Simulation summary

formula & case & theory & peak figure of merit with holes at 900 K for the lattice scaled from 300 K \\
\hline
CdSb-type zinc monoarsenide & temperature: 900, bands: hse06, carriers: holes, doping: 19 & derived from AMSET without the carriers' screening of phonons (r2SCAN's bands fitted to HSE06's, with spin-orbit coupling), and from the phonons' Boltzmann equation (r2SCAN) & 1.30 \\